PET-MAD-S 1.6+D3(BJ) (machine-learned potential) run on β-indium(II) selenide finished: unit cell volume (8 atoms) = 235.5 Å³